Calculated properties

At the PBEsol+DMFT level, HfTiSe2Te2 (P3m1) (+2% biaxial strain in the (0001) plane, other dimensions held) shows a Sommerfeld coefficient γ of 2.898 mJ/(mol K²).
According to DFT (PBEsol), monoclinic PdPtAs₄ (P2₁/c) has an orientation-averaged linear thermal expansion coefficient α_L(300 K) of 7.862 ppm/°C, a mean Gruneisen parameter ⟨γ⟩ (300 K) of 1.550, a C_p at room temperature of 141.06 J/(mol K) and a S(298.15 K) of 180.96 J/(mol K).
According to harmonic phonons in HSE06+D3 (with PBEsol+U's Born charges), β-VTeO₄ has a HSE06 vibrational entropy S_vib at 298 K of 114.0 J/(mol K), a C_V (298 K, harmonic, HSE06) of 108.0 J/(mol K), a HSE06 frequency of the lowest cell-doubling zone-boundary mode (imaginary modes shown as negative) of 29 cm-1, an ω_upper/ω_lower of the lowest phonon gap (HSE06, 1 if none) of 1.04, a HSE06 highest zone-center phonon frequency without the non-analytical correction of 981 cm-1 and a frequency of the most unstable phonon mode in HSE06 (negative, or 0 if all modes are stable) of 0 cm-1.
At the r2SCAN meta-GGA level, Fe4Ni15As (P4/mmm) shows an energy above the convex hull of 16 meV per atom, a crystal binding energy relative to isolated atoms of 4.69 eV/atom, a total density of states (TDOS) at E_F of 0.63 per eV per atom, a bare Sommerfeld coefficient of 29.6 mJ/(mol K²) and a volumetric mass density of 8.94 g/cm³.
According to r2SCAN+rVV10, tetragonal CdIn₂SnAs₄ (I4̄2m) has an energy above the convex hull of 1 meV per atom, a crystal binding energy relative to isolated atoms of 3.06 eV/atom, a total density of states (TDOS) at E_F of 0.001 per eV per atom, a bare Sommerfeld coefficient of 0.016 mJ/(mol K²), a volumetric mass density of 5.63 g/cm³ and a formation energy per atom including spin-orbit coupling of -0.270 eV/atom.
At the r2SCAN meta-GGA level, CaLaAl3O7 (Cmm2) shows a constant-volume heat capacity at 50 K of 31 J/(mol K), a constant-volume heat capacity at 100 K of 86 J/(mol K), a constant-volume heat capacity at 200 K of 164 J/(mol K), a constant-volume heat capacity at 298 K of 211 J/(mol K), a constant-volume heat capacity at 600 K of 269 J/(mol K) and a constant-volume heat capacity at 1000 K of 288 J/(mol K).
According to r2SCAN+rVV10, amorphous Ge27As23Se44S6 (remark: a learned potential made the glass) has a vibrational entropy at 300 K of 4.63 k_B per atom and a vibrational zero-point energy of 29.5 meV per atom.
At the r2SCAN meta-GGA level, tetragonal Fe₂RhPd₉ (P4/mmm) shows an energy above the convex hull of 51 meV per atom, a crystal binding energy relative to isolated atoms of 4.38 eV/atom, a total density of states (TDOS) at E_F of 0.80 per eV per atom, a bare Sommerfeld coefficient of 22.6 mJ/(mol K²) and a volumetric mass density of 11.18 g/cm³.